{"compound": "AsHSi", "space_group": "#156", "method": "r2SCAN+rVV10", "density ρ [g cm⁻³]": 2.98, "cohesive energy of the solid [eV/atom]": 3.44}